Computed values

Compound	Space group	System	Theory	Result
triclinic CoTa3(PO4)6	P1	-	r2SCAN+U	mean Co Bader volume 7.3 Å³; mean Ta Bader volume 8.9 Å³; mean P Bader volume 2.8 Å³; mean O Bader volume 16.3 Å³
tetragonal HfMn4Ni15	P4/mmm	-	DFT-r2SCAN	ρ_calc 9.25 g/cc; E_compound − E_competing phases 19 meV per atom; atomisation energy per atom 4.70 eV atom⁻¹; total density of states (TDOS) at EF 0.41 per eV per atom
BaZn7O8	P3m1	-	DFT-HSE06	calculated bandgap energy 2.51 eV
film of CaGa2As2 (11-20) on Cu2HgSiTe4 (001)	-	-	r2SCAN+rVV10	work of separation 0.73 J/m²; shortest interatomic distance across the interface 2.30 Å; potential step due to the interface dipole -0.52 eV
orthorhombic K2Au3	Immm	(001) face	the study of adsorption in HSE06 (starting from r2SCAN's structures)	hydrogen adsorption energy calculated with the HSE06 hybrid functional 0.09 eV
Mg3Ag7In2	I4/mmm	-	DFT-r2SCAN	average volume per atom 18.3 A^3/atom
KCoMnCl6	P1	-	r2SCAN+U+rVV10	net magnetization 0.00 μB per atom
orthorhombic AgPdSbSe3	P212121	-	r2SCAN+rVV10	per-atom electron population of the occupied Sb(5p) states 2.6; per-atom electron population of the occupied Se(4p) states 4.5; barycentre of the filled part of the Se 4p band referenced to the valence band edge Ev -3.17 eV